Simulation summary

1. V2Ni8Rh (space group C2/m): DFT-r2SCAN unit cell volume 244.9 Å³, number of formula units Z 2, volume per atom 11.13 Å³
2. (H3P2O2Cl3)(HCl)2 (space group P1): r2SCAN+D3 unit-cell volume 260.0 Å³, number of atoms in the cell 14, volume per atom 18.57 Å³
3. NbAu2Zn3 (space group P4/mmm): HSE12s conventional cell volume (Z = 1) 96.09 Å³, volume per atom 16.01 Å³
4. MnNiSi4 (space group P4/mmm): DFT-PBEsol unit cell volume (Z = 1) 76.33 Å³, volume per atom 12.72 Å³
5. ordered Mg0.25Cd0.75PtIn (space group P-43m): HISS unit cell volume 258.3 Å³, number of atoms in the cell 12, volume per atom 21.52 Å³
6. TiW8 (space group I4/mmm): MACE-MPA-0 (machine-learned potential) unit cell volume (Z = 2) 288.8 Å³, volume per atom 16.04 Å³
7. TlLiMg3O4 (space group Cm): DFT-HSE06 cell volume V 228.0 Å³, number of formula units Z 2
8. BeHF (space group P21/c): r2SCAN+rVV10 volume of the conventional unit cell 115.4 Å³, number of formula units Z 4
9. C15 HfV2 (space group Fd-3m): DFT-HSE06 conventional cell volume (24 atoms) 418.1 Å³, volume per atom 17.42 Å³
10. rhombohedral tetraaluminium tricarbide (space group R-3m): r2SCANh unit cell volume (hexagonal axes, 21 atoms) 239.4 Å³
11. Th4BTe2Se (space group P2/m): r2SCAN+rVV10 unit cell volume 223.0 Å³, number of atoms in the cell 8
12. K2Mg2AsSb (space group P4mm): DFT-r2SCAN unit cell volume 176.0 Å³, number of atoms in the cell 6